Task: estimate the r2SCAN+rVV10 with HSE06 band edges result for a N-on-O substitution in monoclinic C₁₆H₁₂K₂O₆ [P2₁/c] (site multiplicity 4, Wyckoff letter e, coordinates 0.42 0.24 0.42).
Answer: (-/0) defect level above the top of the valence band 2.66 eV and (-/0) defect level below the bottom of the conduction band 2.04 eV

Q: What does HSE06 give for a Br vacancy in α-TiNBr (remark: further charges may be stable)?
A: The (0/+) defect level above the top of the valence band is 1.59 eV and the (0/+) defect level below the bottom of the conduction band is 0.01 eV.

Task: estimate the r2SCAN with HSE06 band edges result for a N-on-O substitution in monoclinic Sr₂CaWO₆ (strontium calcium tungsten oxide) [P2₁/c] (site multiplicity 4, Wyckoff letter e, coordinates 0.27 0.73 0.45) (remark: further charges may be stable).
Answer: (2+/3+) defect level above the top of the valence band 0.78 eV, (2+/3+) defect level below the bottom of the conduction band 3.85 eV, (0/2+) defect level above the top of the valence band 1.96 eV, (0/2+) defect level below the bottom of the conduction band 2.67 eV, (-/0) defect level above the top of the valence band 1.96 eV and (-/0) defect level below the bottom of the conduction band 2.66 eV

Task: estimate the HSE06 result for a Na-on-Zn substitution next to a Zn vacancy in ZnO (zinc oxide).
Answer: (3-/2-) defect level above the top of the valence band 1.83 eV and (3-/2-) defect level below the bottom of the conduction band 0.71 eV

Task: estimate the r2SCAN+rVV10 with HSE06 band edges result for a F-on-O substitution in triclinic Sn₂(SO₄)₃ [P1̄] (on the 2i (0.32, 0.39, 0.86) site).
Answer: (-/+) defect level above the top of the valence band 2.24 eV and (-/+) defect level below the bottom of the conduction band 2.38 eV

Q: What does HSE06 give for a Bi-on-Ta substitution in a-Ta₂O₅ (mean value for the sites sampled) (remark: this method failed its lab check; a learned potential made the glass; often metastable)?
A: The (3-/2-) defect level above the top of the valence band is 4.88 eV and the (3-/2-) defect level below the bottom of the conduction band is 0.00 eV.

Task: estimate the DD-RSH-CAM result for a Li-on-Mg substitution in orthorhombic Mg₂Al₄Si₅O₁₈ [Cccm] (remark: further charges may be stable).
Answer: (-/0) defect level above the top of the valence band 3.04 eV and (-/0) defect level below the bottom of the conduction band 6.84 eV

Q: What does r2SCAN give for the N–vacancy pair in Si?
A: The (0/+) defect level above the top of the valence band is 0.06 eV and the (-/0) defect level above the top of the valence band is 0.54 eV.